Computed values

Ir3Ru2NiBa3As6 [F222, no. 22]
functional: PBEsol
cell volume V: 1237 Å³
number of formula units Z: 4

IrTlS2 [P63/mmc, no. 194]
functional: HISS
conventional cell volume: 161.8 Å³
number of formula units Z: 2
volume per atom: 20.23 Å³